Computed values

PBEsol predicts that Zr2GaSb (Amm2) has a unit cell volume of 163.1 Å³ and a number of atoms in the cell of 8.
MS-B86bl predicts that gallium(II) selenide (Fm-3m) has a unit cell volume of 168.1 Å³ and a number of formula units Z of 4.
r2SCAN+rVV10 predicts that Ca2AlTaO6 (P21/c) has a unit cell volume (20 atoms) of 219.6 Å³ and a volume per atom of 10.98 Å³.
PET-OMat-S (machine-learned potential) predicts that TiB (I41/amd) has a unit cell volume of 169.9 Å³, a number of atoms in the cell of 16 and a volume per atom of 10.62 Å³.
revPBE gives α-PdSn2 a unit cell volume of 1101 Å³, a number of atoms in the cell of 48 and a volume per atom of 22.93 Å³.
LDA predicts that Cs2Ba2AsSb (P4mm) has a unit cell volume of 267.3 Å³ and a number of formula units Z of 1.
PBEsol predicts that Ga4Sb3As (P-43m) has a unit cell volume of 216.7 Å³ and a number of formula units Z of 1.
revPBE gives dhcp lanthanum (P63/mmc) a unit cell volume (4 atoms) of 154.2 Å³ and a volume per atom of 38.55 Å³.
r2SCAN predicts that GeSi3 (Cm) has a unit cell volume of 165.8 Å³ and a number of formula units Z of 2.
r2SCAN+rVV10 gives C8H8BrNO (P-1) a unit cell volume (76 atoms) of 791.9 Å³ and a volume per atom of 10.42 Å³.
HSE06 predicts that double perovskite calcium orthotellurate has a unit cell volume (20 atoms) of 259.6 Å³.
r2SCAN predicts that calcium diazenide (I4/mmm) has a unit cell volume (Z = 2) of 77.40 Å³ and a volume per atom of 12.90 Å³.
r2SCAN predicts that Ba2Ag15Ga2 (R-3m) has a unit cell volume (hexagonal axes) of 1176 Å³ and a number of formula units Z of 3.
PET-MAD-S 1.6 (machine-learned potential) predicts that WPt (P4/mmm) has a unit cell volume of 30.54 Å³ and a number of formula units Z of 1.
r2SCAN+rVV10 predicts that SrCaS2 (P63/mmc) has a unit cell volume of 199.6 Å³ and a number of atoms in the cell of 8.
r2SCAN gives Tc2N (P63/mmc) a unit cell volume (6 atoms) of 66.78 Å³.
r2SCAN gives HfZr3Zn2 (P4mm) a unit cell volume of 121.1 Å³ and a number of formula units Z of 1.
MACE-MPA-0 (machine-learned potential) gives CsRbAgInBr6 (F-43m) a unit cell volume (40 atoms) of 1404 Å³ and a volume per atom of 35.10 Å³.
PBEsol gives Na4YNbO6 (C2) a unit cell volume (24 atoms) of 301.2 Å³.
r2SCAN gives SrCrHO2 (P4/mmm) a unit cell volume (5 atoms) of 54.80 Å³.
PBE gives TaNbV2O10 (Amm2) a unit cell volume of 444.5 Å³ and a number of atoms in the cell of 28.
r2SCAN+D3(BJ) gives Ag2ZrCl6 (R-3) a unit cell volume (hexagonal axes) of 652.7 Å³ and a number of formula units Z of 3.
PBE gives GePb7 (P-43m) a unit cell volume of 329.7 Å³ and a number of formula units Z of 1.
PBE gives R8 silicon (R-3) a unit cell volume (hexagonal axes) of 438.8 Å³ and a number of atoms in the cell of 24.